DFT results

| formula | symmetry | functional | result |
|---|---|---|---|
| Mg₃MnSe₄ | No. 13 | r2SCAN | cell volume (Z = 2) 326.7 Å³ |
| Ba₃W₂O₉ | No. 167 | LDA | volume of the conventional unit cell (hexagonal axes) 1192 Å³; number of formula units Z 6 |
| Pd2Cu | I4/mmm | PBEsol | conventional cell volume 81.15 Å³; number of formula units Z 2 |
| Ti2TaAl | P4/mmm | rSCAN | unit-cell volume (4 atoms) 67.49 Å³ |
| B₃AlNAs₂P | No. 38 | MACE-MPA-0 (machine-learned potential) | unit cell volume (Z = 2) 205.6 Å³; volume per atom 12.85 Å³ |
| Na₂LiAlP₂ | No. 115 | r2SCAN | unit cell volume (6 atoms) 110.6 Å³ |
| PaTe5 | Cmcm | vdW-DF-cx | unit-cell volume (24 atoms) 728.6 Å³ |
| Cd₆ZnTe₇ | No. 160 | PET-OMat-S (machine-learned potential) | volume of the conventional unit cell (hexagonal axes, 42 atoms) 1486 Å³ |
| RuIr₂ | No. 139 | r2SCAN | unit cell volume 83.76 Å³; number of atoms in the cell 6 |
| InGaSe₂Te₂ | No. 1 | r2SCAN | cell volume V (12 atoms) 360.3 Å³ |
| Co₄HfTaSi₄ | No. 65 | MACE-MPA-0 (machine-learned potential) | unit cell volume (Z = 2) 259.5 Å³ |
| MnFeSnSe3 | P4/nmm | r²SCAN+rVV10 | cell volume (Z = 2) 289.2 Å³ |
| Cu2Fe5Pd | Imm2 | SevenNet-0 (machine-learned potential) | volume of the unit cell 196.7 Å³; number of atoms in the cell 16; volume per atom 12.29 Å³ |
| Y₂CuSi₃ | No. 187 | r2SCAN | volume of the unit cell 112.1 Å³; number of atoms in the cell 6; volume per atom 18.69 Å³ |
| HfPt2Pb | P4/mmm | PBEsol | cell volume V (Z = 1) 74.67 Å³; volume per atom 18.67 Å³ |
| B1 barium selenide | - | AM05 | conventional cell volume (Z = 4) 285.5 Å³ |
| beryllium oxide | No. 160 | r2SCAN | cell volume (hexagonal axes) 205.5 Å³; number of formula units Z 15 |
| Ge₃Zn₅O₈ | No. 6 | MACE-MPA-0+D3(BJ) (machine-learned potential) | cell volume V (16 atoms) 219.6 Å³ |
| HfTiSi₂O₈ | No. 71 | PBE | unit-cell volume (24 atoms) 237.5 Å³; volume per atom 9.895 Å³ |
| Ba₄MgPu₃O₁₂ | No. 12 | r2SCAN | unit cell volume 636.4 Å³; number of formula units Z 2 |
| zinc titanium nitride | No. 141 | HSE06 | unit cell volume (Z = 4) 156.5 Å³ |
| Cu3CdAs4 | I-42m | r²SCAN+rVV10 | cell volume (Z = 2) 272.5 Å³ |
| Hf₂SnSiO₈ | No. 119 | r2SCAN | unit cell volume 286.6 Å³; number of formula units Z 2 |
| Hf2ZrCo9 | R-3m | r2SCAN | volume of the unit cell (hexagonal axes, 36 atoms) 474.5 Å³ |